chalcopyrite In0.5Ga0.5P (I-42d), at 300 K / DFT-r2SCAN / median MFP of heat-carrying phonons 480 nm / median velocity of the phonons responsible for heat conduction 2.6 km/s / median phonon scattering time for heat-carrying modes 170 ps